{"formula": "Au3InSb2", "sg": "P-62m", "xc": "a learned potential, harmonic, at constant volume, on a structure that the potential relaxed and DFT didn't", "constant-volume heat capacity C_V at 298 K (MLIP, harmonic approximation) [J/(mol K)]": 147.0}